LuAlCO (P63mc) / r²SCAN / unit cell volume 101.6 Å³ / number of formula units Z 2
Gd₂FeAl₃ (R-3m) / r²SCAN / cell volume (hexagonal axes, 18 atoms) 355.7 Å³ / volume per atom 19.76 Å³